Computed values

| compound | symmetry | theory | ρ0λ averaged over transport directions [10⁻¹⁶ Ω m²] | ab-plane ρ × λ [10⁻¹⁶ Ω m²] | ρ0λ along c [10⁻¹⁶ Ω m²] | Poisson's ratio (Voigt–Reuss–Hill average) | longitudinal acoustic velocity (polycrystalline average) [km s⁻¹] | aggregate shear-wave velocity VS [km s⁻¹] |
|---|---|---|---|---|---|---|---|---|
| PdAuSnSb | P3m1 | DFT-PBEsol | 11.54 | 10.22 | 15.53 | 0.370 | 3.714 | 1.685 |